Compound & Space group & Case & Method & Surface semilocal electron affinity [eV] & Surface semilocal ionisation energy [eV] \\
\hline
PbIF(001) surface & P4/nmm & - & r2SCAN+rVV10 & 4.38 & 6.39 \\
monazite-type LaAsO4 & P21/c & (011) surface & r2SCAN+rVV10 & 2.51 & 7.64 \\